{"formula": "Ca3YFe4Sn12", "sg": "Pm-3n", "xc": "r2SCAN", "total magnetic moment [μB/formula unit]": 0.00}
{"formula": "zircon-type CrTmO4", "xc": "r2SCAN+U", "remark": "4f moments left out", "total magnetic moment [μB/formula unit]": 1.00}
{"formula": "BaRb4S3", "sg": "Imm2, no. 44", "xc": "r2SCAN", "total magnetic moment [μB/formula unit]": 0.00}
{"formula": "Ru2NbSc", "sg": "Fm-3m, no. 225", "xc": "r2SCAN", "total magnetic moment [μB/formula unit]": 0.00}
{"formula": "Bi3Rh4Mn4Sb", "sg": "P-43m, no. 215", "xc": "HSE06", "remark": "another spin order may be lower", "total magnetic moment [μB/formula unit]": 16.52}
{"formula": "PtCo2NiGe2", "sg": "Pmm2", "xc": "PBEsol+SOC", "remark": "another spin order may be lower", "total magnetic moment [μB/formula unit]": 1.34}
{"formula": "TiZrN2Br2", "sg": "P2/c, no. 13", "xc": "r2SCAN+rVV10", "total magnetic moment [μB/formula unit]": 0.00}
{"formula": "InCu3Pd4", "sg": "I4/mmm, no. 139", "xc": "r2SCAN", "total magnetic moment [μB/formula unit]": 0.00}
{"formula": "Pd12RhCo2", "sg": "C2/m, no. 12", "xc": "PBEsol", "remark": "doubtful: it relaxed to a cell whose proportions differ from the given one's by over 8%; another spin order may be lower", "total magnetic moment [μB/formula unit]": 7.99}
{"formula": "Al12NiLu4", "sg": "Im-3m, no. 229", "xc": "PBE", "total magnetic moment [μB/formula unit]": 0.00}
{"formula": "Zn2CdO3", "sg": "Cmc21, no. 36", "xc": "r2SCAN+rVV10", "total magnetic moment [μB/formula unit]": 0.00}
{"formula": "PtS2", "sg": "P-3m1, no. 164", "xc": "HSE06+D3", "total magnetic moment [μB/formula unit]": 0.00}